Calculated properties

r2SCAN predicts that Yb2Ru3Ga10 (P4/mbm, #127) has a ρ × λ (worst axis) of 44.3 ×10⁻¹⁶ Ω m².

HSE06+SOC gives Ag2Ga2TeSe3 (C2, #5) an intrinsic conductivity per unit relaxation time (σ/τ) along the best-conducting principal axis at T = 900 K of 0.0014 ×10¹⁸ per Ω m s, a σ_2/τ (undoped, 900 K) of 0.0013 ×10¹⁸ per Ω m s and a relaxation-time-normalized conductivity at 900 K (undoped, third-highest principal value) of 0.0013 ×10¹⁸ per Ω m s.

HSE06+SOC gives electrons in RbZn(HSeO3)2Br (P2/c) a S at carrier concentration 1e+18 cm⁻³ and T = 900 K of -686 μV/K, a S at carrier concentration 1e+19 cm⁻³ and T = 900 K of -488 μV/K, a S at carrier concentration 1e+20 cm⁻³ and T = 900 K of -295 μV/K and a S at carrier concentration 1e+21 cm⁻³ and T = 900 K of -131 μV/K.

r2SCAN with HSE06 band edges gives an O antisite on the Cl site in Pb2NbO2(SeO3)2Cl (P21, #4) (remark: further charges may be stable) a 0–0 transition energy for electron capture starting from charge state 0 of 2.17 eV, a Franck-Condon shift d_FC for capture of an electron by a center of charge 0 of 1.19 eV, a mean phonon energy of the q → q − 1 electron-capture transition with q = 0 of 25 meV, a lower limit of the Huang-Rhys parameter for electron capture at q = 0 of 47.9, a classical CC-diagram barrier to nonradiative electron trapping by a defect of charge 0 of 0.20 eV and an emission peak energy for radiative electron capture in charge state 0 of 0.97 eV.

r2SCAN predicts that Nb2V3Al (R-3m, #166) (remark: without LO-TO splitting) has a highest optical phonon frequency at Γ of 454 cm^-1.

PET-MAD-S 1.6+D3(BJ) (machine-learned potential) gives HfSnS2Se2 (P-3m1, #164) (-0.5% equibiaxial strain in (0001)) an atomic volume of 24 Å3/atom.

PBEsol+DMFT gives IrRh (Pmmn) a long-time d-shell moment in the paramagnet (maximum over sites) of 0.102 Bohr magnetons, a highest instantaneous on-site magnetic moment of the d electrons of 1.293 Bohr magnetons and a quasiparticle mass enhancement of 1.105.

r2SCAN+U+rVV10 gives Fe(N2H5)2(SO4)2 (P-1, #2) a per-axis rms displacement of N atoms from equilibrium at 298 K of 0.122 Å, a per-axis rms displacement of H atoms from equilibrium at 298 K of 0.190 Å and a per-axis rms displacement of O atoms from equilibrium at 298 K of 0.133 Å.